r²SCAN+rVV10 predicts that Cs₃Au₃Bi₂ (R3̄m) has an effective mass of electrons in the (001) plane of 0.31 mₑ and an electron m* (∥ c) of 0.70 mₑ.

DD-RSH-CAM predicts that a N vacancy in Mg₃WN₄ (Pmn2₁) (Wyck. 2a, frac. coords. 0 0.14 0.6) (remark: further charges may be stable) has a trap level E_t − E_v (+2/+1) of 1.12 eV, a trap depth E_c − E_t (+2/+1) of 4.45 eV, a trap level E_t − E_v (+1/0) of 3.75 eV, a trap depth E_c − E_t (+1/0) of 1.82 eV, a trap level E_t − E_v (0/-1) of 4.37 eV and a trap depth E_c − E_t (0/-1) of 1.20 eV.

HISS+SOC gives a sheet of HfZrS2Te2 (P2/m) (1 layer) (remark: doubtful: the gap is so narrow that the bands may be crossed or inverted) a calculated band gap E_g of 0.14 eV.

r²SCAN with HSE06 band edges predicts that Ga substituting for C in 4H-SiC (2b position, (x, y, z) = (1/3, 2/3, 0.44), growth chemical potentials giving the defect its lowest E_form) (remark: further charges may be stable) has a defect formation energy at mid-gap of 6.02 eV.

r²SCAN+rVV10 predicts that C8H12Li2N2O13 (P21/m) has an average volume per atom of 8.7 Å^3/atom.

r²SCAN gives Mg3Ir4Sn (Pmmm) a distance between the nearest magnesium and iridium atoms of 2.65 Å and a distance between the nearest iridium and tin atoms of 2.70 Å.

r²SCAN+rVV10 gives Ba₃B₂Se₆ (C2/m) an energy above the ground-state hull of 68 meV per atom, an energy of cohesion of 4.61 eV per atom and a density of 4.63 g cm⁻³.

HSE06 predicts that Ag₂BiCuAl₄O₁₂ (Immm) has a magnetic moment per atom of 0.00 μB/atom.

r²SCAN gives Ti₄RuCo₄Ni (P4/mmm) (-0.75% biaxial strain parallel to (001)) an ε_zz (z normal to the (001) plane) of 0.506 %.

r²SCAN+rVV10 predicts that a BeO(101̄0)/Ag₂BaS₂(101̄1) junction has an ideal work of separation of 0.61 J/m², a shortest distance across the interface of 2.48 Å and an interfacial dipole shift of 0.37 eV.

r²SCAN+DMFT at 600 K with a fixed double counting gives HfTi₂Fe₂Rh₃Sn₃ (Imm2) (double counting: fixed, bands: r2scan, kelvin: 600) a proportion of states on the magnetic ions at the poorer edge of the DMFT band gap, defined as 0 if the gap is absent or set by a broad band of 0.00 %.

HSE06 gives LiAgB₂S₄ (I4̄) a calculated band gap E_g of 3.04 eV.